DFT results

## Zn₂Ca₂SrBaN₄ (Amm2)
SevenNet-0 (machine-learned potential) results
unit cell volume: 381.9 Å³
number of formula units Z: 2
volume per atom: 19.09 Å³

## IrIn5 (I4/mcm)
PBEsol results
unit-cell volume: 530.2 Å³
number of formula units Z: 4